{"compound": "GaNiFe2", "space_group": "F-43m", "method": "r²SCAN", "energy above the ground-state hull [meV per atom]": 28, "cohesive energy per atom [eV/atom]": 4.39, "electronic density of states at the Fermi level N(E_F) [per eV per atom]": 0.41, "Sommerfeld parameter γ from the bare DOS at E_F [mJ/(mol K²)]": 3.88, "D_calc [g/cm³]": 8.52}
{"compound": "Bi2GaY6", "space_group": "P-62m", "method": "r²SCAN+rVV10", "energy above the ground-state hull [meV per atom]": 0.0, "cohesive energy per atom [eV/atom]": 4.54, "electronic density of states at the Fermi level N(E_F) [per eV per atom]": 0.72, "Sommerfeld parameter γ from the bare DOS at E_F [mJ/(mol K²)]": 15.30, "D_calc [g/cm³]": 6.60, "formation energy with SOC [eV/atom]": -0.724}
{"compound": "AuSc4PSe2", "space_group": "P2/m", "method": "r²SCAN", "energy above the ground-state hull [meV per atom]": 95, "cohesive energy per atom [eV/atom]": 5.01, "electronic density of states at the Fermi level N(E_F) [per eV per atom]": 0.55, "Sommerfeld parameter γ from the bare DOS at E_F [mJ/(mol K²)]": 10.32, "D_calc [g/cm³]": 5.77, "formation energy with SOC [eV/atom]": -1.527}
{"compound": "AuBaN", "space_group": "C2/m", "method": "r²SCAN+rVV10", "energy above the ground-state hull [meV per atom]": 77, "cohesive energy per atom [eV/atom]": 4.30, "electronic density of states at the Fermi level N(E_F) [per eV per atom]": 0.14, "Sommerfeld parameter γ from the bare DOS at E_F [mJ/(mol K²)]": 0.96, "D_calc [g/cm³]": 8.10, "formation energy with SOC [eV/atom]": -0.681}